crystal & symmetry & case & theory & remark & result \\
\hline
KCuAu2S2 & C2/m, No. 12 & - & r2SCAN+rVV10 & - & electron density of states mass 0.51 m_e; effective density of conduction states at 300 K 9.2e+18 per cm³; distance to the next conduction band 1.14 eV; hole mass 0.53 m_e; hole density of states mass 0.54 m_e; effective density of valence states at 300 K 1e+19 per cm³ \\
ZnGa3ON3 & P1, No. 1 & gallium vacancy (V_Ga), lattice site 1a (0.5 0.0 0.51), host decomposition products as atomic reservoirs & r2SCAN with HSE06 band edges & further charges may be stable & formation energy with Fermi level in mid gap 6.09 eV \\
Y3Zn7Ga4 & C2/m, No. 12 & - & DFT (r2SCAN) & - & volume 18 Å³/atom \\
Y2ZnRuO6 & P2_1/m, No. 11 & - & DFT (r2SCAN) & - & formation energy -2.6 eV/atom \\
MgMnAs & P4/nmm, No. 129 & - & DFT (r2SCAN) & - & magnetic moment 0.0 μB/atom \\
ZrP2Se6 & P4_2/m, No. 84 & - & r2SCAN+rVV10 & - & mean Bader basin volume (Zr) 13.9 Å³; mean Bader basin volume (P) 14.4 Å³; mean Bader basin volume (Se) 32.7 Å³ \\
Cu2TaNbO6 & C2/m, No. 12 & - & RS-DDH & - & calculated band gap 3.0 eV \\
FrTiBr3 & C2/m & - & hybrid DFT (HSE06) & - & sizes of the largest moments within atomic spheres (Ti) 1.65 μB \\
TmNi4As2 & P4_2/mnm, No. 136 & - & DFT (r2SCAN) & - & bulk modulus 165 GPa \\
NiCoPuO6 & P-31c & - & r2SCAN+U & - & formation energy -1.8 eV/atom \\
LaRh3SnB & Cmcm, No. 63 & 119Sn Mössbauer spectrum & DFT (r2SCAN) & - & isomer shift against CaSnO3 or SnO2 (Sn) 1.77 mm/s; quadrupole splitting (Sn) 1.42 mm/s; field gradient Vzz (Sn) -17.2 ×10²¹ V/m²; field gradient's asymmetry (Sn) 0.08 \\
ScSb3Se4Te2 & P1, No. 1 & neutral antimony vacancy (V_Sb) (site 3 of 3), cell size N_atoms = 30 & r2SCAN+D3(BJ) & doubtful: the moment doesn't fit the electron count, so bands are partly filled on this k-mesh & net spin moment of the cell 0.646 μB; largest spin moment on one atom 0.144 μB \\